Calculated properties

TiMo11 (space group Cmmm), (010) surface, 6.6 Å film by DFT (PBEsol) → work function 4.84 eV